Formula, Space group, Method, Result
V3NiIr2, Cmmm, r²SCAN, largest spin moment within a sphere 0.61 μB
Ba3Ir2O7, "I4/mmm, tetragonal", r²SCAN, largest spin moment within a sphere 0.36 μB
AgPtIrO6, "P-31c, trigonal", r²SCAN, largest spin moment within a sphere 0.72 μB
Zr6FeAl2, "P-62m, hexagonal", r²SCAN, largest spin moment within a sphere 1.46 μB
V6Zn, "R-3, rhombohedral", r²SCAN, largest spin moment within a sphere 0.65 μB
GdBi2O4F, "P4/mmm, tetragonal", r²SCAN, largest spin moment within a sphere 6.88 μB
BaCuCmTe3, Cmcm, r²SCAN+rVV10, largest spin moment within a sphere 6.80 μB; mean spin splitting in the top 1 eV of filled states 0.020 eV; mean spin splitting in the bottom 1 eV of empty states 0.007 eV; best other order less best altermagnet -0.2 meV per magnetic atom
NaAuUTe3, "Cmcm, orthorhombic", r²SCAN+rVV10, largest spin moment within a sphere 2.22 μB; best other order less best altermagnet -13 meV per magnetic atom
Sc3CrAl3Si2, P-62m, r²SCAN, largest spin moment within a sphere 2.81 μB
CsTlCo2Br6, "C2/c, monoclinic", r²SCAN+U+rVV10, largest spin moment within a sphere 2.59 μB; best other order less best altermagnet -0.6 meV per magnetic atom
Ca2ZrWO6, "P21/c, monoclinic", r²SCAN+U, largest spin moment within a sphere 0.91 μB; best other order less best altermagnet -7.8 meV per magnetic atom